Computed values

formula; space group; case; method; remark; result
AsMgPSn; I2_12_12_1; Mg-on-Sn antisite (Mg_Sn), at the defect's most favorable μ limit; r²SCAN+rVV10 with HSE06 band edges; further charges may be stable; "ΔEf(q = -1) with the Fermi energy at the VBM 2.62 eV; ΔEf(q = -2) with the Fermi energy at the VBM 3.35 eV"
Ba3O7Ti2; Fmm2; Ti-site Al (Al_Ti), at the defect's most favorable μ limit; r²SCAN with HSE06 band edges; -; "ΔEf(q = +2) with the Fermi energy at the VBM 0.38 eV; ΔEf(q = -1) with the Fermi energy at the VBM 2.30 eV"
In6S7; P21/m; N on S's site, site 2e at 0.56 0.25 0.59, in the growth that favours it most; r²SCAN with HSE06 band edges; further charges may be stable; "ΔEf(q = +2) with the Fermi energy at the VBM 2.07 eV; ΔEf(q = +1) with the Fermi energy at the VBM 2.15 eV; ΔEf(q = 0) with the Fermi energy at the VBM 2.67 eV; ΔEf(q = -1) with the Fermi energy at the VBM 2.69 eV"
PbSnTe2; R3m; Pb-site Tl (Tl_Pb), at the defect's most favorable μ limit; r²SCAN+rVV10 with HSE06 band edges; further charges may be stable; ΔEf(q = -1) with the Fermi energy at the VBM -0.04 eV
thorium nitride iodide; P4/nmm; Th-site Y (Y_Th), at the defect's most favorable μ limit; r²SCAN+rVV10 with HSE06 band edges; further charges may be stable; "ΔEf(q = +3) with the Fermi energy at the VBM -0.91 eV; ΔEf(q = +1) with the Fermi energy at the VBM 1.41 eV; ΔEf(q = -1) with the Fermi energy at the VBM 2.00 eV"
BiB3O6; Pca21; interstitial H, in the growth that favours it most; r²SCAN with HSE06 band edges; further charges may be stable; "ΔEf(q = +1) with the Fermi energy at the VBM -1.72 eV; ΔEf(q = -1) with the Fermi energy at the VBM 6.76 eV"
HfSe3Tl2; P2_1/m; missing Se atom (v_Se), Wyckoff site 2e at 0.13, 0.25, 0.69, growth conditions giving the lowest defect formation energy; r²SCAN+rVV10 with HSE06 band edges; further charges may be stable; "ΔEf(q = +2) with the Fermi energy at the VBM 0.34 eV; ΔEf(q = +1) with the Fermi energy at the VBM 0.80 eV"
La3CuSiSe7; P63; Se vacancy, site 6c at 0.11 0.58 0.73, in the growth that favours it most; r²SCAN+rVV10 with HSE06 band edges; further charges may be stable; "ΔEf(q = +2) with the Fermi energy at the VBM -0.04 eV; ΔEf(q = +1) with the Fermi energy at the VBM 0.95 eV; ΔEf(q = 0) with the Fermi energy at the VBM 1.56 eV"
AgBi2ClSe3; P2_1/m; Bi-site Pb (Pb_Bi), Wyckoff site 2e at 0.19, 0.25, 0.93, growth conditions giving the lowest defect formation energy; r²SCAN+rVV10 with HSE06 band edges; -; "ΔEf(q = 0) with the Fermi energy at the VBM 0.90 eV; ΔEf(q = -1) with the Fermi energy at the VBM 0.90 eV"
CaP2SrZn; Cmc2_1; Ca-site La (La_Ca), at the defect's most favorable μ limit; r²SCAN with HSE06 band edges; -; "ΔEf(q = +1) with the Fermi energy at the VBM -0.30 eV; ΔEf(q = 0) with the Fermi energy at the VBM 0.68 eV"
ZnSnSbAs; Cc; O on As's site, in the growth that favours it most; r²SCAN+rVV10 with HSE06 band edges; -; "ΔEf(q = +1) with the Fermi energy at the VBM 1.90 eV; ΔEf(q = 0) with the Fermi energy at the VBM 1.99 eV; ΔEf(q = -1) with the Fermi energy at the VBM 2.08 eV"
CdSSe4Zn4; Imm2; Cd-site Sm (Sm_Cd), at the defect's most favorable μ limit; r²SCAN with HSE06 band edges; -; "ΔEf(q = +1) with the Fermi energy at the VBM -0.27 eV; ΔEf(q = 0) with the Fermi energy at the VBM 2.00 eV"